Simulation summary

compound, space group, functional, result
K3Zn4F12, Im-3m, r2SCAN meta-GGA, first-neighbor distance r(Zn–F) 1.99 Å; first-neighbor distance r(K–F) 2.76 Å
CuRuF6, P-1, r2SCAN meta-GGA, first-neighbor distance r(Ru–F) 1.87 Å; first-neighbor distance r(Cu–F) 1.92 Å
CrNi6Al, P4/mmm, r2SCAN meta-GGA, first-neighbor distance r(Cr–Ni) 2.48 Å; minimum Ni–Ni interatomic distance 2.48 Å; first-neighbor distance r(Ni–Al) 2.49 Å
Li3AmSb2, P-3m1, r2SCAN meta-GGA, first-neighbor distance r(Li–Sb) 2.76 Å; minimum Li–Li interatomic distance 2.87 Å; first-neighbor distance r(Am–Sb) 3.23 Å
CaScPdPt, F-43m, r2SCAN meta-GGA, first-neighbor distance r(Ca–Pd) 2.92 Å; first-neighbor distance r(Ca–Pt) 2.92 Å; first-neighbor distance r(Sc–Pd) 2.92 Å
C15H12BrN3O, P2_1, r²SCAN+rVV10, first-neighbor distance r(C–H) 1.08 Å; minimum N–N interatomic distance 1.13 Å; first-neighbor distance r(C–O) 1.22 Å; minimum C–C interatomic distance 1.38 Å; first-neighbor distance r(C–Br) 1.98 Å
ordered Ba1.5Sr1.5Ge2, Amm2, r2SCAN meta-GGA, minimum Ge–Ge interatomic distance 2.51 Å; first-neighbor distance r(Sr–Ge) 3.32 Å; first-neighbor distance r(Ba–Ge) 3.45 Å
Y3PdCd3Ge2, P-62m, r2SCAN meta-GGA, first-neighbor distance r(Pd–Cd) 2.78 Å; first-neighbor distance r(Cd–Ge) 2.81 Å; first-neighbor distance r(Y–Pd) 3.00 Å
SrAl2TiO6, C2/c, r2SCAN meta-GGA, first-neighbor distance r(Al–O) 1.81 Å; first-neighbor distance r(Ti–O) 1.81 Å; first-neighbor distance r(Sr–O) 2.50 Å
RbLiSrCl4, P21/m, r²SCAN+rVV10, first-neighbor distance r(Li–Cl) 2.27 Å; first-neighbor distance r(Sr–Cl) 2.90 Å; first-neighbor distance r(Rb–Cl) 3.19 Å
Sr2CaPd4In3, P-4m2, r2SCAN meta-GGA, first-neighbor distance r(Pd–In) 2.67 Å; first-neighbor distance r(Ca–Pd) 2.83 Å; first-neighbor distance r(Sr–Pd) 3.42 Å
Na2UPuSe4, P2/m, r²SCAN+rVV10, first-neighbor distance r(U–Se) 2.92 Å; first-neighbor distance r(Pu–Se) 2.94 Å; first-neighbor distance r(Na–Se) 3.01 Å
ZrP2O7, Pnnm, r2SCAN meta-GGA, first-neighbor distance r(P–O) 1.51 Å; first-neighbor distance r(Zr–O) 2.07 Å
TlAg2MnS4, I-42m, r2SCAN meta-GGA, first-neighbor distance r(Mn–S) 2.15 Å; first-neighbor distance r(Ag–S) 2.53 Å; first-neighbor distance r(Tl–S) 2.98 Å
Tm5Ni2In4, Pbam, r2SCAN meta-GGA, first-neighbor distance r(Tm–Ni) 2.69 Å; first-neighbor distance r(Ni–In) 2.80 Å; first-neighbor distance r(Tm–In) 3.10 Å
Sr2MoO5, P1, r2SCAN meta-GGA, first-neighbor distance r(Mo–O) 1.76 Å; first-neighbor distance r(Sr–O) 2.30 Å
holmium thiophosphate, I4_1/acd, r2SCAN meta-GGA, first-neighbor distance r(P–S) 2.03 Å; first-neighbor distance r(Ho–S) 2.80 Å
Y2Ir5GeB2, P4/mbm, r2SCAN meta-GGA, first-neighbor distance r(Ir–B) 2.27 Å; first-neighbor distance r(Y–B) 2.69 Å; first-neighbor distance r(Ir–Ge) 2.70 Å
C12H10Cl3NO3S, P2_1/m, r²SCAN+rVV10, first-neighbor distance r(H–N) 1.04 Å; first-neighbor distance r(C–H) 1.08 Å; minimum C–C interatomic distance 1.39 Å; first-neighbor distance r(O–S) 1.46 Å; first-neighbor distance r(C–Cl) 1.73 Å
Pu2Rh3As, R-3m, r2SCAN meta-GGA, first-neighbor distance r(Rh–As) 2.53 Å; minimum Pu–Pu interatomic distance 2.80 Å
SrMgIr2Ga2, P-3m1, r2SCAN meta-GGA, first-neighbor distance r(Ir–Ga) 2.51 Å; first-neighbor distance r(Mg–Ir) 2.73 Å; first-neighbor distance r(Sr–Ga) 3.31 Å
Mg8Pt2Sn, C2/m, r2SCAN meta-GGA, first-neighbor distance r(Mg–Pt) 2.64 Å; first-neighbor distance r(Mg–Sn) 2.94 Å
KCuBr3, P2_1/c, r²SCAN+rVV10, first-neighbor distance r(Cu–Br) 2.41 Å; first-neighbor distance r(K–Br) 3.21 Å
TiNbIn, C2/m, r2SCAN meta-GGA, first-neighbor distance r(Ti–Nb) 2.77 Å; first-neighbor distance r(Nb–In) 2.95 Å